DFT results

Task: estimate the r2SCAN+U result for ZnNpF6·3H2O (space group C2/c).
Answer: n(O 2p) per atom summed over filled states 5.0, oxygen 2p band centre (filled states only, valence band top at zero) -4.27 eV, n(H 1s) per atom summed over filled states 0.3, hydrogen 1s band centre (filled states only, valence band top at zero) -7.31 eV, n(F 2p) per atom summed over filled states 5.6 and fluorine 2p band centre (filled states only, valence band top at zero) -3.34 eV

Q: What does r2SCAN+rVV10 give for Y4BiAs3 (space group P63/mmc)?
A: The modulus of rigidity is 49.5 GPa, the Young's modulus is 122 GPa, the Poisson's ratio σ is 0.24, the density ρ is 6.29 g/cm3, the bulk modulus (K) is 77.2 GPa and the universal elastic anisotropy (AU) is 0.31.

Q: What does r2SCAN+rVV10 give for tetragonal WB (001) on an orthorhombic Nb2C (100) substrate?
A: The W_sep is 4.42 J/m2, the shortest nearest-neighbour distance across the interface is 2.13 Å and the work function of WB minus that of Nb2C is 1.17 eV.

Q: What does r2SCAN with spin–orbit coupling give for W3MoSe4S4 (space group P-6m2) (remark: The undoped crystal's own electrons and holes change the coefficient by 10 μV/K or more up to 10¹⁹ per cm³ at 900 K, and the second set's often at heavier doping and lower temperature too. Those values hang on the gap, and on giving electrons and holes the same relaxation time. r2SCAN usually makes a gap too narrow. HSE06 gives these bands a gap of 0.95 eV)?
A: The intrinsic Saa(600 K) is -200 μV/K and the intrinsic Saa(900 K) is -164 μV/K.

Task: estimate the r2SCAN+U result for Ba2FeHfO6 (space group Fm-3m) (remark: metallic, and in good metals electrons carry most of the heat).
Answer: bulk/shear modulus ratio 2.06, longitudinal acoustic velocity 5.80 km/s, transverse speed of sound 3.15 km/s, average sound velocity 3.51 km/s, Debye temperature 440 K and minimum lattice thermal conductivity 1.2 W/(m·K)

Task: estimate the mBEEF result for a (010) surface slab of TaPt2Si3 (thickness ≈ 9 Å, indices referred to the ordered cell, Hf substituted for the outermost Ta).
Answer: workfunction 3.96 eV

Q: What does r2SCAN with spin–orbit coupling give for Sr2(CN2)F2 (space group P-3m1)?
A: The magnitude of the valence-band spin splitting is 0.00 meV, the α (VB spin splitting) is 0.00 eV Å, the spin-splitting energy ΔE (CB) is 0.00 meV and the coefficient α of the linear-in-k spin splitting in the conduction band is 0.00 eV Å.

Task: estimate the PBEsol+DMFT result for the FeIr2 (11-20) surface (space group P-3m1) (film 6.7 angstroms in thickness).
Answer: largest lasting magnetic moment of any d shell in the paramagnetic regime 2.630 μB and maximum instantaneous local moment of a d shell 2.852 μB

Q: What does r2SCAN+rVV10 give for RbKAu4As2 (space group I-4)?
A: The enthalpy of formation is -0.27 eV per atom.

Task: estimate the DFT (r2SCAN) result for YPt4Au (space group F-43m).
Answer: superconducting Tc (mu* = 0.10) 1.2 K and superconducting Tc (mu* = 0.16) 0.48 K

Q: What does DFT (r2SCAN) give for Ti3Rh2Ir (space group P4/mmm)?
A: The electric field gradient (EFG) Vzz at rhodium nuclei is 4.93 ×10²¹ V/m² and the EFG asymmetry parameter η at the Rh site is 0.00.

Q: What does r2SCAN+rVV10 give for C20H13NO2 (space group P21)?
A: The mean atomic volume is 10.0 Å3/atom.

Q: What does DFT (r2SCAN) give for Hf3C2O (space group C2/m)?
A: The unscreened free-carrier plasma energy ħω_p is 4.60 eV, the smallest eigenvalue of the unscreened plasma frequency tensor is 3.88 eV, the lowest plasmon energy is 20.21 eV, the −Re(ε)/Im(ε) at a wavelength of 633 nm is 0.61, the αs (opaque sample) is 41 % and the visible light transmittance of a 10 nm film is 55 %.

Q: What does N12 give for the CuAlSTe (010) surface (space group Cc) (film 15.9 angstroms in thickness)?
A: The surface electron affinity χ is 3.66 eV.

Task: estimate the DFT (PBEsol) result for Ti6RhPd (space group Pm-3) (remark: without LO-TO splitting).
Answer: top zone-centre optical mode 300 cm^-1

Q: What does DFT (LDA) give for ZrNb3C (space group Pnma)?
A: The mean atomic volume is 15.4 Å3/atom.

Q: What does hybrid DFT (HSE06) give for interstitial N in amorphous Si2N2O (remark: this method missed its lab check in oxides; a learned potential made the glass; only 3 of 6 sites gave a value)?
A: The standard deviation over sites of the vertical charge transition level above the VBM, charge -2 to -1 is 0.29 eV.

Task: estimate the DFT (r2SCAN) result for MoCr2Pt9 (space group P4/mmm).
Answer: plasma energy 3.90 eV, rms band velocity at the Fermi level 2.97 ×10⁵ m/s, bulk resistivity × electron mean free path 11.0 ×10⁻¹⁶ Ω m², smallest principal plasma frequency 3.16 eV, max. plasma freq. 4.22 eV and ρ0λ along the best axis 9.67 ×10⁻¹⁶ Ω m²

Q: What does DFT (r2SCAN) give for Sc2IrPdGa4 (space group Amm2)?
A: The perceptual lightness L* is 75, the a* (CIELAB colour) is 5, the CIELAB b* is 1 and the metric chroma C*ab is 6.

Q: What does DFT (r2SCAN) give for Sc5TiAu6 (space group Immm)?
A: The total magnetic moment per atom is 0.19 μB/atom.

Task: estimate the DFT (r2SCAN) result for CaMg14ZnO16 (space group Pmmm).
Answer: mh* along b 0.85 m0 and mh* (∥ a) 0.88 m0

Q: What does DFT (r2SCAN) give for Sc2VB6 (space group P6/mmm)?
A: The shortest B–B bond length is 1.74 Å, the shortest V–B distance is 2.43 Å and the shortest Sc–B distance is 2.46 Å.

Q: What does r2SCAN+rVV10 shifted to the HSE06 gap give for SrCuScTeSe2 (space group Cmcm)?
A: The RI (long-wavelength limit) is 2.81, the ion-clamped dielectric constant is 7.90, the refractive index at 589 nm is 3.35, the long-wavelength Δn is 0.257, the 589 nm birefringence is 0.711 and the E_onset (direct absorption, α = 1/μm) is 2.08 eV.

Q: What does BEEF-vdW, on RPBE's structures give for the Li2Zr3Sn3N (10-10) surface (space group P6_3/mcm) (slab: large)?
A: The energy of adsorption Ead of hydrogen at the BEEF-vdW level is -0.13 eV.

Task: estimate the DFT (r2SCAN) result for Li6PuO6 (space group R-3m).
Answer: mean atomic volume 11.3 Å3/atom

Q: What does r2SCAN+U give for Pu7SbBr12 (space group R-3)?
A: The magnetic moment on the antimony atom is -0.13 μB.

Task: estimate the hybrid DFT (HSE06) result for a randomly mixed alloy of MoSeTe (space group P6_3/mmc).
Answer: calculated electronic band gap 1.32 eV

Q: What does DFT (r2SCAN) give for HfFeRhAl (space group F-43m)?
A: The 11 component of the elastic stiffness tensor in Voigt notation is 330 GPa, the 12 component of the elastic stiffness tensor in Voigt notation is 98.3 GPa and the 44 component of the elastic stiffness tensor in Voigt notation is 116 GPa.

Task: estimate the hybrid DFT (HSE06) result for Cs2Mn3ScF12 (space group R-3m).
Answer: maximum absolute local magnetic moment on Mn (atomic-sphere integration) 3.96 μB

Task: estimate the r2SCAN+rVV10 with HSE06 band edges result for hexagonal MoS2 (0001) grown on trigonal SnSe2 (0001).
Answer: VBM of MoS2 relative to SnSe2 0.50 eV and CBM of MoS2 relative to SnSe2 0.67 eV

Task: estimate the r2SCAN+rVV10 result for Pm-3m ThRh3(100) on P41212 Ti5Si4(001).
Answer: W_sep 5.33 J/m2, shortest nearest-neighbour distance across the interface 2.33 Å and work function of ThRh3 minus that of Ti5Si4 1.21 eV

Q: What does DFT (r2SCAN) give for KNaCuP2O7 (space group P2_1/c)?
A: The bulk modulus K is 43 GPa.